First-principles data

Within r2SCAN with HSE06 band edges, H_i in tetragonal YZnAsO (P4/nmm) (under the most favorable growth conditions for the defect) is found to have a ΔE_f(q = +1) with the Fermi energy at the VBM of 1.54 eV, a ΔE_f(q = 0) with the Fermi energy at the VBM of 2.63 eV and a ΔE_f(q = -1) with the Fermi energy at the VBM of 2.69 eV. Within r2SCAN with HSE06 band edges, Mg_Li in monoclinic Li4SeO5 (C2/c) (8f (0.2, 0.34, 0.15), growth conditions giving the lowest defect formation energy) is found to have a ΔE_f(q = +1) with the Fermi energy at the VBM of -1.35 eV, a ΔE_f(q = 0) with the Fermi energy at the VBM of 2.09 eV and a ΔE_f(q = -1) with the Fermi energy at the VBM of 5.60 eV. Be_B in huntite-type holmium aluminum borate (9e (0.44, 0, 0.5), under optimal growth conditions for forming this defect) was studied in r2SCAN with HSE06 band edges (remark: further charges may be stable), where its ΔE_f(q = 0) with the Fermi energy at the VBM equals 2.32 eV and its ΔE_f(q = -1) with the Fermi energy at the VBM equals 4.10 eV. Te_Cd in tetragonal Cd3BeTe4 (I-42m) (Wyckoff 2a (0, 0, 0), at the chemical potential limit that most favors the defect) was studied in r2SCAN+rVV10 with HSE06 band edges, where its ΔE_f(q = +2) with the Fermi energy at the VBM equals 0.81 eV, its ΔE_f(q = +1) with the Fermi energy at the VBM equals 0.82 eV, its ΔE_f(q = 0) with the Fermi energy at the VBM equals 1.24 eV, its ΔE_f(q = -1) with the Fermi energy at the VBM equals 2.59 eV and its ΔE_f(q = -2) with the Fermi energy at the VBM equals 3.97 eV. Mg on Al's site in Ag2InAlO4 (P-3m1) (in equilibrium with the phases into which the crystal would decompose) was studied in r2SCAN with HSE06 band edges (remark: further charges may be stable), where its ΔE_f(q = 0) with the Fermi energy at the VBM equals 0.18 eV and its ΔE_f(q = -1) with the Fermi energy at the VBM equals 0.64 eV. Zn vacancy in ZnP4 (P41212) (in the growth that favours it most) was studied in r2SCAN with HSE06 band edges (remark: further charges may be stable), where its ΔE_f(q = -2) with the Fermi energy at the VBM equals 2.10 eV. Mo_Te in tetragonal cadmium telluromolybdate (P-421m) (under the most favorable growth conditions for the defect) was studied in r2SCAN+rVV10 with HSE06 band edges (remark: further charges may be stable), where its ΔE_f(q = +2) with the Fermi energy at the VBM equals -2.67 eV, its ΔE_f(q = 0) with the Fermi energy at the VBM equals 2.65 eV and its ΔE_f(q = -1) with the Fermi energy at the VBM equals 6.02 eV. Within r2SCAN with HSE06 band edges, P vacancy in MgGeP2 (I-42d) (in the growth that favours it most) (remark: further charges may be stable) is found to have a ΔE_f(q = +3) with the Fermi energy at the VBM of 1.40 eV, a ΔE_f(q = +2) with the Fermi energy at the VBM of 1.46 eV, a ΔE_f(q = +1) with the Fermi energy at the VBM of 1.49 eV, a ΔE_f(q = 0) with the Fermi energy at the VBM of 2.23 eV, a ΔE_f(q = -1) with the Fermi energy at the VBM of 3.32 eV and a ΔE_f(q = -2) with the Fermi energy at the VBM of 5.73 eV. S_i in orthorhombic Rb2AgNbS4 (Fddd) (under the most favorable growth conditions for the defect) was studied in r2SCAN+rVV10 with HSE06 band edges (remark: further charges may be stable), where its ΔE_f(q = +2) with the Fermi energy at the VBM equals 0.52 eV, its ΔE_f(q = +1) with the Fermi energy at the VBM equals 0.42 eV and its ΔE_f(q = 0) with the Fermi energy at the VBM equals 0.78 eV. V_O in triclinic Ga7AlO12 (P-1) (Wyckoff position 2i (0.45, 0.22, 0.44), at the chemical potential limit that most favours the defect) was studied in r2SCAN with HSE06 band edges (remark: further charges may be stable), where its ΔE_f(q = +2) with the Fermi energy at the VBM equals -4.05 eV, its ΔE_f(q = +1) with the Fermi energy at the VBM equals -0.97 eV and its ΔE_f(q = 0) with the Fermi energy at the VBM equals 1.65 eV. Within r2SCAN with HSE06 band edges, O vacancy in Na8Ga2O7 (P21/c) (site 4e at 0.04 0.65 0.61, in the growth that favours it most) (remark: further charges may be stable) is found to have a ΔE_f(q = +2) with the Fermi energy at the VBM of -3.93 eV, a ΔE_f(q = +1) with the Fermi energy at the VBM of -1.96 eV and a ΔE_f(q = 0) with the Fermi energy at the VBM of 0.60 eV. Within r2SCAN with HSE06 band edges, La_Sr in pseudowollastonite-type strontium metasilicate (8f (0.09, 0.24, 0.5), growth conditions giving the lowest defect formation energy) (remark: further charges may be stable) is found to have a ΔE_f(q = +1) with the Fermi energy at the VBM of -4.23 eV and a ΔE_f(q = -1) with the Fermi energy at the VBM of 7.89 eV.